Calculated properties

Formula & Space group & Theory & Result \\
\hline
cubic perovskite CsYbF3 & - & r²SCAN & interband onset 1.89 eV; sunlight absorbed by an opaque piece 92 %; daylight through a 10 nm film 84 %; mean interband ε2 from 800 to 2500 nm 0.15 \\
Gd2YN3 & P-3m1, No. 164 & r²SCAN & interband onset 0.36 eV; sunlight absorbed by an opaque piece 72 %; daylight through a 10 nm film 57 %; width of hyperbolic range 0.00 eV; mean interband ε2 from 800 to 2500 nm 5.1 \\